Calculated properties

At the HISS level, PbGe3Se2Te2 in Cm shows an average electron effective mass of 0.21 m_0. According to r2SCAN meta-GGA, Y4Co2Sn5 in C2/m has an incompressibility of 73 GPa. According to r2SCAN meta-GGA, ErTmW2N6 in C2/c has a heat of formation of -1.24 eV/atom. According to r2SCAN meta-GGA, Ti3IrO in Cmcm has an electric field gradient Vzz at O of -0.83 ×10²¹ V/m², an asymmetry parameter of the electric field gradient at O of 0.12, an O quadrupolar coupling magnitude of 0.514 MHz and a highest zero-field quadrupole resonance frequency of the O nuclei of 0.154 MHz. According to DFT-LDA, ordered Si0.5Sn0.5 in P-6m2 (pressurized to 3 GPa) has a calculated minimum direct band gap of 0.231 eV. At the r2SCAN meta-GGA level, Ba4Sr3Mg in P4/mmm shows an asymmetry parameter of the electric field gradient at Mg of 0.00. According to HSE06 hybrid DFT, Zn2SnSiN4 in Pmn21 has an ε_inf of 5.24, a refractive index of 2.29, a n_max − n_min of 0.067, a below-bandgap Fresnel reflectance of 0.153 and an optical polarizability of 13.1 Å³ per formula unit. According to r2SCAN meta-GGA, KBiCu2S3 in P-1 has a m*_DOS (electrons) of 2.7 m_0, an effective density of states in the conduction band at 300 K of 1.1e+20 cm^-3, an energy offset of the second conduction band from the first of 0.33 eV, an effective mass of a hole (m*h) of 1.8 m_0, a m*_DOS,h of 2.0 m_0 and an effective density of states in the valence band at 300 K of 7.4e+19 cm^-3. At the r2SCAN+rVV10 level, BaHoAgSe3 in Cmcm shows an incompressibility of 52 GPa. At the r2SCAN meta-GGA level, CrMnP2 in Pmn21 shows a stiffness matrix element C11 of 142 GPa, a stiffness matrix element C12 of 7.5 GPa, a stiffness matrix element C13 of 36.6 GPa, a stiffness matrix element C22 of 170 GPa, a stiffness matrix element C23 of 35.6 GPa and a stiffness matrix element C33 of 188 GPa. At the r2SCAN meta-GGA level, FePtSi2 in P21/c shows an average volume per atom of 13.3 A^3/atom. At the r2SCAN+rVV10 level, Rb2Ce2ScS6 in C2/m shows a heat of formation of -2.05 eV/atom. At the r2SCAN+U level, BaFe(PO4)2 in C2/m shows a stiffness matrix element C44 of 31.7 GPa, a stiffness matrix element C55 of 33.5 GPa, a stiffness matrix element C66 of 38.4 GPa, a stiffness matrix element C15 of -24.0 GPa, a stiffness matrix element C25 of -8.8 GPa and a stiffness matrix element C35 of -11.1 GPa. According to r2SCAN meta-GGA, Sc3SbSe2 in P-3m1 has a magnetization M of 0.00 μB/atom. According to r2SCAN meta-GGA, Zr2Mn3Ni4 in C2/m has an incompressibility of 136 GPa. According to r2SCAN+rVV10, Y4SiTe2Se in P2/m has a DOS at the Fermi level (SOC included) of 0.36 per eV per atom. At the r2SCAN+SOC level, conduction-band electrons in C4H5LiO6 in P21 (remark: The electrons are so heavy that they may hop rather than move in bands, which the calculation assumes) shows a thermopower at 300 K for a doping level of 1e+18 cm⁻³ of -788 μV K⁻¹, a thermopower at 300 K for a doping level of 1e+19 cm⁻³ of -590 μV K⁻¹, a thermopower at 300 K for a doping level of 1e+20 cm⁻³ of -392 μV K⁻¹ and a thermopower at 300 K for a doping level of 1e+21 cm⁻³ of -195 μV K⁻¹. At the DFT (PBEsol) level, Zr8Co4SnSb3 in Cm shows a volumetric mass density of 7.819 g cm⁻³, an average nearest-neighbor distance of 2.609 Å, a unit cell dimension a of 11.28 Å, a b-axis length of 7.458 Å, a unit-cell edge length c of 7.966 Å and a lattice parameter β (conventional cell) of 113.3 °. At the r2SCAN+rVV10 level, MoO3-II in P21/m shows a vibrational Helmholtz energy A_vib at 50 K of 77 meV per atom, a vibrational Helmholtz energy A_vib at 100 K of 75 meV per atom, a vibrational Helmholtz energy A_vib at 200 K of 67 meV per atom, a vibrational Helmholtz energy A_vib at 298 K of 51 meV per atom, a vibrational Helmholtz energy A_vib at 600 K of -31 meV per atom and a vibrational Helmholtz energy A_vib at 1000 K of -194 meV per atom. According to r2SCAN meta-GGA, La3Mg4Ni4 in Immm has a calculated band gap of 0.00 eV. According to r2SCAN meta-GGA, Ag2In2SiS6 in Cc has a hole effective mass along [010] of 1.1 m_0, a c-axis hole effective mass of 1.2 m_0 and an effective mass of holes normal to the (100) plane of 3.0 m_0. At the r2SCAN+U shifted to the HSE06 gap level, PbCd2Ni2O6 in C2/m shows a refractive index at 589 nm for light polarized nearly perpendicular to the ab plane of 2.31, a nb(589 nm) of 2.37 and an index of refraction at 10° to the a-axis for a wavelength of 589 nm of 2.38. At the DFT (PBEsol) level, Se substituting for S (next to 1 Sb) in a sheet of SbS2 (1 in 20) shows a conduction band minimum below the vacuum level of 3.53 eV. According to r2SCAN+U, MgNiSiO4 olivine has a mean vibrational wavenumber of the Mg sublattice of 315 cm⁻¹, a mean vibrational wavenumber of the Ni sublattice of 227 cm⁻¹, a mean vibrational wavenumber of the Si sublattice of 588 cm⁻¹ and a mean vibrational wavenumber of the O sublattice of 506 cm⁻¹.